DFT results

Crystal	Symmetry	Case	Theory	Remark	Result
Na2AgAsS4	I-4, #82	-	B1WC	-	theoretical electronic band gap 2.39 eV
amorphous Si0.795C0.148N0.057:H (12 at.% H, 2.350 g/cm3)	-	-	r²SCAN+rVV10	a learned potential made the glass	harmonic lattice specific heat CV at 100 K 0.263 kJ/(kg K); harmonic lattice specific heat CV at 150 K 0.437 kJ/(kg K); harmonic lattice specific heat CV at 200 K 0.579 kJ/(kg K); harmonic lattice specific heat CV at 250 K 0.687 kJ/(kg K); harmonic lattice specific heat CV at 300 K 0.769 kJ/(kg K); harmonic lattice specific heat CV at 400 K 0.877 kJ/(kg K)
amorphous Al3NO3	-	nitrogen-site chlorine, mean of the individual site values	HSE06 hybrid DFT	this method failed its lab check in oxides; a learned potential made the glass; the carrier often lies away from the defect	(+2/+1) CTL above the VBM 3.64 eV; (+2/+1) CTL below the CBM 0.93 eV; (+1/0) CTL above the VBM 3.29 eV; (+1/0) CTL below the CBM 1.28 eV
Ba2LaTaO6	R-3, #148	barium-site scandium, sublattice concentration 1/8	WC	-	net spin magnetization integrated over the cell 1 μB; largest local magnetic moment (spin contribution) 0.400 μB
TiPd5Cu2	I4/mmm, #139	-	r2SCAN meta-GGA	-	Fermi-level density of states 0.28 per eV per atom
C15 CaPt2	Fd-3m	(311) surface	r2SCAN meta-GGA	-	workfunction 3.72 eV
TiCuAl2	P4/mmm	-	r2SCAN meta-GGA	-	real part ε1 of the complex permittivity for 633 nm light 4.4; ε2 at 633 nm 15
TlAlPAs	Cc	-	MACE-MPA-0 (machine-learned potential)	without LO-TO splitting	maximum zone-center phonon frequency (no LO-TO splitting) 388 cm⁻¹
C13H16O3Si	Cc, #9	-	r²SCAN+rVV10	-	E_hull 284 meV atom⁻¹; cohesive energy per atom 4.80 eV/atom; density 1.36 g/cm^3
BaLaGa4	Immm, #71	-	r2SCAN meta-GGA	-	interband imaginary permittivity ε″ at 3 eV 11; interband imaginary permittivity ε″ at 5 eV 6.9
Au2Cu	Cmcm	-	r2SCAN meta-GGA	-	formation energy -0.03 eV/atom
BaMg2In3	P63/mmc, #194	-	r2SCAN meta-GGA	-	shortest Mg–In bond length 2.97 Å; shortest Ba–In bond length 3.58 Å
ScHfOs2	Fm-3m	-	GGA-PBEsol	-	formation energy -0.51 eV/atom
Rb6VCl8	Fm-3m, #225	-	r²SCAN+U+rVV10	-	average Bader volume per Rb atom 28.0 Å³; average Bader volume per V atom 12.1 Å³; average Bader volume per Cl atom 35.3 Å³
Ni(111)/LaGaO3(120) (orthorhombic perovskite structure)	-	-	r²SCAN+rVV10	the interface didn't stay intact; this method failed a lab check: a work of adhesion's change between two substrates	work of separation 1.48 J/m²; work of adhesion (limited to the metal's work of cohesion) 1.48 J/m²; Young contact angle θY 114 degrees
AsTeSe4	C2/m, #12	(100) facet, outermost layer 2 Se, subsurface AsTe	r²SCAN+rVV10	-	outward relaxation of surface Se atoms relative to the slab center 0.00 Å